DFT results

When HfS2Te2W (#156) is calculated with rVV10, the unit-cell volume is 145.8 Å³, the number of atoms in the cell is 6 and the volume per atom is 24.30 Å³.
When NaCl-type AgCl is calculated with PBEsol, the unit-cell volume (Z = 4) is 161.7 Å³.
When BeCd3S3Se (#123) is calculated with PBEsol, the unit-cell volume is 152.0 Å³ and the number of atoms in the cell is 8.
When Cu4OS (#215) is calculated with SevenNet-l3i5 (machine-learned potential), the unit-cell volume is 97.34 Å³ and the number of formula units Z is 1.
We ran PET-OMat-S (machine-learned potential) on GaInSe4Tl2 (#10) and found that its unit-cell volume (8 atoms) is 215.0 Å³ and its volume per atom is 26.87 Å³.
We ran PBEsol on HfZr2N3 (P-3m1) and found that its unit-cell volume is 139.8 Å³ and its number of atoms in the cell is 12.
When AlFeSi2 (#63) is calculated with r2SCAN, the unit-cell volume is 204.7 Å³ and the number of formula units Z is 4.
When CdGeSeTe (#187) is calculated with rev-vdW-DF2, the unit-cell volume (8 atoms) is 277.3 Å³.
When fcc Pd is calculated with PBE, the unit-cell volume is 61.22 Å³ and the number of atoms in the cell is 4.
When Cl5GaK2 (#107) is calculated with BLYP, the unit-cell volume is 539.5 Å³ and the number of formula units Z is 2.
We ran r2SCAN on Na2NbS4Ta (#187) and found that its unit-cell volume is 141.5 Å³, its number of formula units Z is 1 and its volume per atom is 17.69 Å³.
We ran r2SCAN on F6Li2Ti (#162) and found that its unit-cell volume (9 atoms) is 90.43 Å³ and its volume per atom is 10.05 Å³.
We ran LDA on spinel Cr2Se4Zn and found that its unit-cell volume is 1094 Å³ and its number of atoms in the cell is 56.
When Bi2C2Ge2Na2O13Rb2 (#5) is calculated with r2SCAN, the unit-cell volume is 679.0 Å³ and the number of atoms in the cell is 46.
When SrCaTi2O6 (Imm2) is calculated with rigid-ion Morse (force field), the unit-cell volume is 234.1 Å³ and the number of formula units Z is 2.
When NbRh (Pm-3m) is calculated with r2SCAN, the unit-cell volume (2 atoms) is 32.05 Å³ and the volume per atom is 16.03 Å³.